Within hybrid DFT (HSE06), a Sm-on-Na substitution (Sm_Na) in orthorhombic Na2CuH3 [Cmce, orthorhombic] (Wyckoff position 8f (0, 0.05, 0.15)) (remark: 4f levels left out) is found to have a (−1/−2) charge transition level above the VBM of 3.60 eV and a (−1/−2) charge transition level below the CBM of 0.05 eV.